Calculated properties

BiLu3O3 [C2/m]
functional: DFT-HSE06
computed smallest valence-to-conduction band separation at the same k-point: 0.89 eV
computed Eg^SOC: 0.47 eV
computed smallest direct gap including spin–orbit coupling (SOC): 0.79 eV